YSiTe3 (space group P-1, triclinic) was studied in r2SCAN+rVV10, where its density ρ equals 4.93 g/cc, its formation energy with respect to competing phases equals -21 meV per atom and its atomization energy per atom equals 4.25 eV/atom.

Li4Zn2GaSbS8 (space group P1, triclinic) was studied in r2SCAN+rVV10, where its density ρ equals 3.06 g/cc, its formation energy with respect to competing phases equals 34 meV per atom and its atomization energy per atom equals 3.51 eV/atom.

Ca2Mg(CO3)3 (space group P-3c1, trigonal) was studied in r2SCAN, where its density ρ equals 2.83 g/cc, its formation energy with respect to competing phases equals 2 meV per atom and its atomization energy per atom equals 5.98 eV/atom.

Within r2SCAN+rVV10, amorphous (HfO2)0.947(Nb2O5)0.053 (remark: a learned potential made the glass) is found to have a density ρ of 9.15 g/cc.

Within r2SCAN, intermetallic Nb2PdPt5 (space group C222, orthorhombic) is found to have a density ρ of 16.89 g/cc, a mean nearest-neighbor separation of 2.776 angstrom, an a-axis length of 5.564 angstrom, a unit-cell parameter b of 8.056 angstrom, a length of lattice vector c of 5.562 angstrom and an average bond length from Pd to its 12 closest atoms of 2.802 angstrom.

Fe2NF3 (space group P21/c, monoclinic) was studied in r2SCAN+U, where its density ρ equals 4.01 g/cc and its formation energy with respect to competing phases equals 303 meV per atom.

Ni3Pt4Si (space group I4/mmm) was studied in r2SCAN, where its density ρ equals 15.5 g/cc.

amorphous Si0.41Ca0.3Al0.29O0.964N0.394 was studied in r2SCAN+rVV10 (remark: a learned potential made the glass), where its density ρ equals 2.878 g/cc, its Young's modulus equals 113.401 GPa, its average cation CN equals 4.653, its average bond distance equals 2.006 angstrom and its formation energy E_f equals -2.617 eV/atom.

Measurements on ZnO (P63mc) find a density of 5.68 g/cm³ (hexagonal (6mm), single crystal). Within PBEsol, wurtzite ZnO (space group P63mc) is found to have a density ρ of 5.74 g/cc and a formation energy with respect to competing phases of -871 meV per atom.

Within r2SCAN, Y4Se3OF4 (space group I4mm) is found to have a density ρ of 5.393 g/cc, a mean nearest-neighbor separation of 2.396 angstrom, an a-axis length of 5.445 angstrom, a length of lattice vector c of 14.22 angstrom, an average bond length from O to its 5 closest atoms of 2.621 angstrom and an average bond length from Se to its 5 closest atoms of 2.944 angstrom.

ZrWO4 (zirconium tungsten oxide) (space group I41/amd, tetragonal) was studied in r2SCAN, where its density ρ equals 8.93 g/cc, its formation energy with respect to competing phases equals 200 meV per atom and its atomization energy per atom equals 6.88 eV/atom.

intermetallic ZrOs3 (space group Pm-3m, cubic) was studied in r2SCAN, where its density ρ equals 17.63 g/cc, its formation energy with respect to competing phases equals 299 meV per atom, its atomization energy per atom equals 7.53 eV/atom and its N(E_F) equals 1.15 per eV per atom.

intermetallic HfZnPd6 (space group P4/mmm, tetragonal) was studied in r2SCAN, where its density ρ equals 12.05 g/cc, its mean nearest-neighbor separation equals 2.745 angstrom, its a-axis length equals 3.951 angstrom, its length of lattice vector c equals 15.58 angstrom and its mean bond length between the Zn site and its 12 nearest neighbours equals 2.763 angstrom.

Within r2SCAN+U, TlCr(SO4)2 (space group C2/m, monoclinic) is found to have a density ρ of 4.38 g/cc and a formation energy with respect to competing phases of -30 meV per atom.

Ag2P3O9 (space group P63/mcm, hexagonal) was studied in r2SCAN, where its density ρ equals 4.07 g/cc.

Within r2SCAN, Co62Zr16B22 glass (at.%) (remark: a learned potential made the glass) is found to have a density ρ of 7.828 g/cc and a formation energy E_f of -0.129 eV/atom.